Within r²SCAN + spin-orbit coupling, LuBiO4 (C2/c) (remark: The undoped crystal's own electrons and holes change the coefficient by 10 μV/K or more up to 10¹⁹ per cm³ at 900 K, and the second set's often at heavier doping and lower temperature too. Those values, of which some even have their sign reversed, hang on the gap, and on giving electrons and holes the same relaxation time. r2SCAN usually makes a gap too narrow. HSE06 gives these bands a gap of 2.07 eV) is found to have a Seebeck coefficient at zero doping and T = 600 K of -735 μV/K and a Seebeck coefficient at zero doping and T = 900 K of -500 μV/K.
Cu2SiSe3 (Cc) was studied in HSE06 + spin-orbit coupling, where its S (undoped, highest-σ direction, 900 K) equals -255 μV/K, its Seebeck coeff. (intrinsic, 2nd most conductive direction, 900 K) equals -545 μV/K and its thermopower S at 900 K (undoped, direction of third-highest electrical conductivity) equals -504 μV/K.
Ge2AsS2 (C2/m) was studied in HSE06 + spin-orbit coupling, where its S (undoped, highest-σ direction, 300 K) equals 6 μV/K, its S (undoped, highest-σ direction, 600 K) equals 11 μV/K, its S (undoped, highest-σ direction, 900 K) equals 16 μV/K, its Seebeck coeff. (intrinsic, 2nd most conductive direction, 300 K) equals 4 μV/K, its Seebeck coeff. (intrinsic, 2nd most conductive direction, 600 K) equals 7 μV/K and its Seebeck coeff. (intrinsic, 2nd most conductive direction, 900 K) equals 10 μV/K.
InTeSe3 (P21/m) was studied in HSE06 + spin-orbit coupling, where its thermopower S at 300 K (undoped, direction of third-highest electrical conductivity) equals 68 μV/K, its thermopower S at 600 K (undoped, direction of third-highest electrical conductivity) equals 190 μV/K and its thermopower S at 900 K (undoped, direction of third-highest electrical conductivity) equals 214 μV/K.
Within r²SCAN + spin-orbit coupling, BaLaCuTeS2 (Cmcm) (remark: The undoped crystal's own electrons and holes change the coefficient by 10 μV/K or more up to 10¹⁸ per cm³ at 900 K, and the second set's often at heavier doping and lower temperature too. Those values hang on the gap, and on giving electrons and holes the same relaxation time. r2SCAN usually makes a gap too narrow. HSE06 gives these bands a gap of 1.60 eV) is found to have an a-axis Seebeck coefficient α_a (undoped, T = 600 K) of 109 μV/K, a thermopower S (undoped, b direction, 600 K) of -1084 μV/K, a thermopower S (undoped, b direction, 900 K) of -776 μV/K, an undoped c-axis Seebeck coefficient at 600 K of -303 μV/K and an undoped c-axis Seebeck coefficient at 900 K of -306 μV/K.
HfZr2Pd4Sb4 (I-42m) was studied in HSE06 + spin-orbit coupling, where its a-axis Seebeck coefficient α_a (undoped, T = 600 K) equals -121 μV/K, its a-axis Seebeck coefficient α_a (undoped, T = 900 K) equals -36 μV/K, its undoped c-axis Seebeck coefficient at 600 K equals -147 μV/K and its undoped c-axis Seebeck coefficient at 900 K equals -183 μV/K.
Within r²SCAN + spin-orbit coupling, Ag2S (Cmcm) is found to have an a-axis Seebeck coefficient α_a (undoped, T = 900 K) of -590 μV/K, a thermopower S (undoped, b direction, 900 K) of 195 μV/K and an undoped c-axis Seebeck coefficient at 900 K of -645 μV/K.
Within r²SCAN + spin-orbit coupling, PbZrS3 (Pnma) is found to have a Seebeck coefficient at zero doping and T = 900 K of -217 μV/K.
BaYCuTe3 (Cmcm) was studied in r²SCAN + spin-orbit coupling (remark: The undoped crystal's own electrons and holes change the coefficient by 10 μV/K or more up to 10¹⁸ per cm³ at 600 K and up to 10¹⁹ at 900 K, and the second set's often at heavier doping and lower temperature too. Those values hang on the gap, and on giving electrons and holes the same relaxation time. r2SCAN usually makes a gap too narrow. HSE06 gives these bands a gap of 0.90 eV), where its a-axis Seebeck coefficient α_a (undoped, T = 300 K) equals 2 μV/K, its a-axis Seebeck coefficient α_a (undoped, T = 600 K) equals -90 μV/K, its a-axis Seebeck coefficient α_a (undoped, T = 900 K) equals -108 μV/K, its thermopower S (undoped, b direction, 600 K) equals -33 μV/K and its thermopower S (undoped, b direction, 900 K) equals -26 μV/K.